Simulation summary

Formula, Symmetry, Theory, Result
Cs2SiBrCl5, I4mm, r2SCAN+rVV10, cell volume (Z = 2) 527.4 Å³; volume per atom 29.30 Å³
rhombohedral SrMn₂Sb₂O₇, "R32, rhombohedral", PBE+U, "cell volume (hexagonal axes, 36 atoms) 657.0 Å³"